First-principles data

We ran DFT-HSE06 on a nearest-neighbor Al_Ga–Sn_In pair in InGaZnO4 (P2/m, monoclinic) (alloy in an ordered configuration) (remark: shallow levels aren't counted) and found that its only stable charge is 1 e.

When a nearest-neighbor In_Ga–In_Ga pair in beta-Ga2O3 is calculated with DFT-HSE06 (remark: shallow levels aren't counted), the only stable charge is 0 e.